Simulation summary

hexagonal Y₅Sn₃P (space group P6₃/mcm) was studied in r2SCAN, where its elastic constant (C11) equals 156 GPa, its elastic constant (C12) equals 38.9 GPa, its elastic constant (C13) equals 34.9 GPa, its elastic constant (C33) equals 96.4 GPa and its elastic constant (C44) equals 38.5 GPa.
tetragonal LaAcO₂Te (space group I4mm) was studied in r2SCAN, where its gap slope with pressure equals 18.9 meV/GPa, its theoretical gap slope with log volume equals -1.27 eV, its theoretical least direct gap slope with log volume equals -1.08 eV and its hydrostatic bulk modulus equals 67.3 GPa.
NaTl3Ce2Se6 (space group C2/m) was studied in r2SCAN+rVV10, where its field gradient Vzz (Na) equals 0.27 ×10²¹ V/m², its field gradient's asymmetry (Na) equals 0.96, its quadrupole coupling size (Na) equals 0.673 MHz and its highest NQR line (Na) equals 0.385 MHz.
Within r2SCAN+rVV10, tetragonal Sr₄Sb₂N (space group I4/mmm) is found to have a mean interband ε2 from 800 to 2500 nm of 5.7.
Within r2SCAN, HfTi3P4 (space group P3m1) is found to have a bulk modulus of 145 GPa.
A germanium substitutional on aluminum (Ge(Al)) (next to 6 Al, 3 Mo and 3 Nb) in trigonal NbMo₃Al₂C₂ (space group P3m1) (1 of 8 replaced) was studied in r2SCAN-L (remark: doubtful: it includes the strain energy of another functional's geometry), where its substitution energy equals 0.63 eV.
orthorhombic SrCa₃Ru₂O₈ (space group Iba2) was studied in r2SCAN, where its plasma frequency equals 2.47 eV, its rms Fermi velocity equals 4.02 ×10⁵ m/s, its resistivity times mean free path equals 33.8 ×10⁻¹⁶ Ω m², its lowest plasma frequency equals 0.30 eV, its highest plasma frequency equals 3.02 eV and its resistivity times mean free path along best axis equals 22.7 ×10⁻¹⁶ Ω m².
trigonal Li₂BaMnV₂O₈ (space group P3̄) (T/K = 600) was studied in r2SCAN+U, where its lattice thermal conductivity (a) equals 1.9 W/(m K), its lattice thermal conductivity (b) equals 1.9 W/(m K) and its lattice thermal conductivity (c) equals 1.6 W/(m K).
Ag4InGa2 (space group Cmmm) was studied in r2SCAN, where its quadrupole coupling size (Ga) equals 31.0 MHz and its highest NQR line (Ga) equals 16.0 MHz.
Within r2SCAN+rVV10, orthorhombic Mg₂CdSeS₂ (space group Cmc2₁) is found to have a volume of 24.4 Å³ per atom.
Within PBEsol, the (001) surface of Sr4RhAg (space group C2/c) (11.5 Å film) is found to have a work function of 2.50 eV.
orthorhombic Sc₃ZnGa₃ (space group Cmcm) was studied in r2SCAN, where its net moment equals 0.00 μB per atom.
Within r2SCAN, SrMg4Au (space group Pmma) is found to have an elastic constant (C11) of 54.8 GPa, an elastic constant (C12) of 34.1 GPa, an elastic constant (C13) of 25.2 GPa, an elastic constant (C22) of 61.2 GPa, an elastic constant (C23) of 27.4 GPa and an elastic constant (C33) of 59.4 GPa.
La2Pd4Zn3 (space group Cmce) was studied in r2SCAN, where its electrons per atom (filled shells, La 5d) equals 2.3, its band centre from the Fermi level (filled shells, La 5d) equals -2.68 eV, its electrons per atom (filled shells, La 4f) equals 0.2, its band centre from the Fermi level (filled shells, La 4f) equals -2.37 eV, its electrons per atom (filled shells, Pd 4d) equals 9.4 and its band centre from the Fermi level (filled shells, Pd 4d) equals -3.34 eV.
Within r2SCAN+rVV10, monoclinic YCuTe₂ (space group P2/m) is found to have a field gradient Vzz (Cu) of 1.22 ×10²¹ V/m², a field gradient's asymmetry (Cu) of 0.03, a quadrupole coupling size (Cu) of 6.47 MHz and a highest NQR line (Cu) of 3.24 MHz.
Within r2SCAN, tetragonal CuAgZn₄ (space group P4/mmm) is found to have a unscreened plasma energy of free electrons of 8.78 eV, a least unscreened plasma energy over polarisations of 8.42 eV, a lowest plasmon of 11.93 eV, a plasmonic quality −ε1/ε2 at 633 nm of 0.40, a sunlight absorbed by an opaque piece of 24 % and a daylight through a 10 nm film of 19 %.
Within r2SCAN, orthorhombic V₄GaC₂ (space group Cmcm) is found to have a bulk modulus of 217 GPa.
cubic Sr₂Pb (space group Fm3̄m) was studied in r2SCAN, where its energy of formation equals -0.70 eV per atom.
Within r2SCAN, rhombohedral Cs₂Mg₃ScF₁₂ (space group R3̄m) is found to have a Curie temperature of 51 K, a mean field temperature of 113 K, a Curie Weiss temperature of 113 K and a magnon bandwidth of 663 meV.
In2Al3As3Sb2 (space group Imm2) was studied in HSE06, where its energy of formation equals -0.38 eV per atom.
orthorhombic Mn₅FeRh₆ (space group Immm) was studied in r2SCAN, where its resistivity times mean free path along worst axis equals 34.4 ×10⁻¹⁶ Ω m².
Within r2SCAN, rhombohedral strontium carbonate (space group R3m) (+0.75% uniaxial strain parallel to [0001]) is found to have a theoretical smallest direct gap of 5.267 eV.
Within r2SCAN, tetragonal Sr₂Ir₄Sn₃Sb (space group P4̄m2) is found to have a states at the Fermi level of 0.47 per eV per atom.
Within LDA, cubic Ba₂SrMoO₆ (space group Fm3̄m) is found to have a bulk modulus of 125 GPa.
tetragonal Mo₂Rh₉Pd (space group P4/mmm) was studied in r2SCAN, where its interband ε2 (3 eV) equals 24 and its interband ε2 (5 eV) equals 5.6.
orthorhombic Tb₂Rh₃Ge₅ (space group Ibam) was studied in r2SCAN, where its states at the Fermi level per eV per atom of its element (Tb 5d) equals 0.49, its states at the Fermi level per eV per atom of its element (Rh 4d) equals 0.58, its states at the Fermi level per eV per atom of its element (Ge 4s) equals 0.043 and its states at the Fermi level per eV per atom of its element (Ge 4p) equals 0.28.
Within r2SCAN+D3(BJ), trigonal AlSCl (space group P3m1) (+1.5% axial strain along [11̄00] at fixed cross-section) (remark: without LO-TO splitting) is found to have a top optical phonon of 580 cm⁻¹.
tetragonal CuAl₅Te₈ (space group P4̄2m) was studied in HSE06, where its theoretical least direct gap equals 1.74 eV, its theoretical band gap with spin-orbit coupling equals 1.55 eV and its theoretical least direct gap with spin-orbit coupling equals 1.55 eV.
Within r2SCAN, rhombohedral Ta₂Ru₃Sn₂ (space group R3m) is found to have a vibrational free energy (50 K) of 31 meV/atom, a vibrational free energy (100 K) of 28 meV/atom, a vibrational free energy (200 K) of 10 meV/atom, a vibrational free energy (298 K) of -18 meV/atom, a vibrational free energy (600 K) of -149 meV/atom and a vibrational free energy (1000 K) of -382 meV/atom.
Within r2SCAN+rVV10, Ti₃O(0001) [P3̄1c] on top of La₂O₃(0001) [P3̄m1] is found to have a shortest distance across of 2.03 Å and an interface dipole of 2.60 eV.
YPaS4 (space group C2/m) (at 300 K) was studied in r2SCAN+rVV10, where its frequency below which heat is carried in 100 nm grains (50%) equals 64 cm-1 and its frequency below which heat is carried in 100 nm grains (90%) equals 138 cm-1.
Within r2SCAN+rVV10, R-3m PdCoO2(0001) on Cmcm Ta3N5(001) (remark: this method failed a lab check: work of separation) is found to have a work of separation of 3.43 J/m².